Simulation summary

formula & symmetry & system & method & result \\
\hline
Ba4AgAu & C2/c & - & r²SCAN+rVV10 & E above hull 57 meV per atom; cohesive energy 2.94 eV/atom; density 4.84 g/cm3; E$_{form}$ (SOC) -0.286 eV/atom \\
Al12 Mg1 Zn3 & #123 & - & DFT (r2SCAN) & real relative permittivity (n² − k²) at 633 nm -45; optical dielectric constant (imaginary part, 633 nm) 41 \\
chalcopyrite MgSiSb$_2$ & - & - & DFT-LDA & calculated band gap 0.92 eV \\
Ag2 Rb1 Ta1 Te4 & #40 & - & r²SCAN+rVV10 & E above hull 5 meV per atom; cohesive energy 3.67 eV/atom; density 5.96 g/cm3; E$_{form}$ (SOC) -0.478 eV/atom \\
Hg2 S2 Te3 Zn3 & #160 & biaxial ε$_∥$ = -0.5%, (10-10) plane & DFT (PBEsol) & volume 26.6 Å³/atom \\
KV5Te8 & C2/m & - & r²SCAN+rVV10 & ω$_p$ 0.70 eV; root-mean-square Fermi velocity 1.10 ×10⁵ m/s; product of resistivity and mean free path 142 ×10⁻¹⁶ Ω m²; ω$_p$,min 0.58 eV; plasma frequency along the direction where it is highest 0.76 eV; ρλ product along the best axis 120 ×10⁻¹⁶ Ω m² \\
In1 N1 Ti1 Zr1 & #164 & - & Boltzmann equation in the hybrid HSE06 & off-diagonal share of the lattice thermal conductivity at 300 K in an HSE06 BTE calculation 0.52 %; phonon ⟨Γ/ω⟩ at 300 K (HSE06, BTE) 0.66 % \\
As2 Mg1 Sr2 & #72 & - & r²SCAN + SOC & r2SCAN gap with SOC 1.60 eV \\
Sr2AgAuBi2 & P3m1 & - & r²SCAN+rVV10 & real relative permittivity (n² − k²) at 633 nm 30; optical dielectric constant (imaginary part, 633 nm) 17 \\
Mg5 Se4 Te1 & #119 & - & r²SCAN+rVV10 & effective mass of holes in the a–b plane 0.50 m₀ \\
Cr1 O9 V3 & #15 & - & r²SCAN+U & E above hull 16 meV per atom; density 2.97 g/cm3 \\
Be3HgS3Se & R3m & - & DFT (PBEsol) & minimum optical phonon frequency ω$_{min}$ at the Γ point (imaginary modes negative) 15.25 cm-1 \\